First-principles data

AgFe(SeO3)2 (Pna21); r²SCAN+U; cell volume V: 565.2 Å³; number of formula units Z: 4; volume per atom: 14.13 Å³